Simulation summary

| formula | space group | functional | remark | enthalpy of formation [eV atom⁻¹] | measured |
|---|---|---|---|---|---|
| Li2Cu2SiTe3Se | Pmn21 | r2SCAN meta-GGA | - | -0.50 | - |
| Nb6V | R-3 | PET-OMAD-S (machine-learned potential) | - | 0.03 | - |
| ZrPtIn | P-62c | r2SCAN meta-GGA | - | -0.93 | - |
| LaPd3Sb2 | C2/m | r2SCAN meta-GGA | - | -0.88 | - |
| cubic perovskite RbZnF3 | Pm-3m | r2SCAN meta-GGA | - | -2.82 | - |
| HfO4Sn | Pnc2 | r2SCAN meta-GGA | - | -2.88 | - |
| Ag3Ga2Te5 | C2 | r2SCAN meta-GGA | - | -0.25 | - |
| CuPt-ordered In0.5Ga0.5P | R3m | OFR2 | - | -0.35 | - |
| PZr3 | P42/n | r2SCAN meta-GGA | - | -0.94 | - |
| AlGe2La2Pt | Pc | r2SCAN meta-GGA | - | -0.99 | - |
| GeLiN | P63mc | r²SCAN+rVV10 | - | -0.41 | - |
| Cs2SnSbH | P21/m | r²SCAN+rVV10 | - | -0.46 | - |
| KTl2CdBr5 | Cmc21 | r²SCAN+rVV10 | - | -1.15 | - |
| Ag2K2Te4Th | C2/m | r²SCAN+rVV10 | - | -1.04 | - |
| BCa3N3 | P63/m | r2SCAN meta-GGA | - | -1.19 | - |
| antimony(III) fluoride | Imm2 | r²SCAN+rVV10 | - | -2.50 | SbF3 (orthorhombic, Ama2): formation enthalpy -915.5 kJ/mol (298 K) |
| Ta3N | P6322 | r2SCAN meta-GGA | - | -0.73 | - |
| Al4Ca2Pd3Zn | P-4m2 | r2SCAN meta-GGA | - | -0.67 | - |
| BaNi3 | R-3m | r2SCAN meta-GGA | doubtful: it includes the strain energy of another functional's geometry | 0.02 | - |
| InSiTe3 | P63/mcm | r²SCAN+rVV10 | - | -0.27 | - |
| bismuth trisulfide | P-3m1 | r²SCAN+D4 | - | -0.42 | Bi2S3 (Pnma): formation enthalpy -143 kJ/mol (298 K) |
| Na2Mg(SO4)2·16H2O | P-1 | r²SCAN+rVV10 | - | -1.29 | - |
| CoNiRuV | Pmmm | DFT (PBEsol) | - | -0.19 | - |
| FeRh4Zr | F-43m | GAM | - | -0.17 | - |